Simulation summary

We ran r2SCAN+rVV10 on tetragonal BeSiSb2 [I-42d] and found that its energy above the convex hull is 39 meV atom⁻¹, its energy of cohesion is 3.53 eV per atom, its ρ is 4.79 g/cm^3 and its SOC-corrected formation energy is 0.041 eV per atom.
When monoclinic TlBi5S8 [Cm] is calculated with r2SCAN+rVV10, the energy above the convex hull is 62 meV atom⁻¹, the energy of cohesion is 3.24 eV per atom, the ρ is 6.19 g/cm^3 and the SOC-corrected formation energy is -0.275 eV per atom.
When orthorhombic KV2O4(IO3)3 [Ima2] is calculated with DFT-r2SCAN, the energy above the convex hull is 4 meV atom⁻¹, the energy of cohesion is 3.94 eV per atom, the ρ is 4.22 g/cm^3 and the SOC-corrected formation energy is -1.253 eV per atom.
We ran DFT-r2SCAN on orthorhombic LiNbO3 [Amm2] and found that its energy above the convex hull is 81 meV atom⁻¹, its energy of cohesion is 6.02 eV per atom and its ρ is 4.10 g/cm^3. In experiments on LiNbO3 (ilmenite, R3c), the density is 4.628 g/cm³ (single crystal).